Calculated properties

La2CuAuZn4SnGe in Amm2
functional: AM05
remark: doubtful: it includes the strain energy of another functional's geometry
enthalpy of mixing ΔH_mix from the Amm2 end members La2CuAuZn4Ge2 and La2CuAuZn4Sn2: -2.513 meV/atom